Compound  Space group  System  Method  Remark  Result
CaAl$_{2}$SiN$_{4}$  I$\bar{4}$2m  -  a calculation of effective masses (r2SCAN on HSE06's structure, without spin-orbit coupling)  -  electron effective mass for density of states calculations 0.37 m₀; density of states effective mass of holes m$_{dh}$ 3.92 m₀; avg. m$_{h}$* 2.54 m₀; minimum energy separation to the next conduction band for states near the CBM 0.33 eV; m*$_{e}$ along the lightest axis 0.35 m₀; maximum directional electron effective mass 0.44 m₀
CuFe$_{2}$Cl$_{8}$  C2/m  -  HSE06  -  largest sphere-integrated Fe moment magnitude 3.88 μB; largest sphere-integrated Cu moment magnitude 0.67 μB; largest sphere-integrated Cl moment magnitude 0.19 μB
Pb$_{3}$ZrTi$_{2}$O$_{9}$  Pmm2  lead vacancy, at (x, y, z) = (0, 0.33, 0.0), Wyckoff 2g  r2SCAN with HSE06 band edges  further charges may be stable  N$_{unpaired}$ (q = -1) 1; N$_{unpaired}$ (q = -2) 0.00
BaCuZnAl  R3m  -  r2SCAN  -  lowest zone-centre optic mode frequency (negative when imaginary) 61.20 cm^-1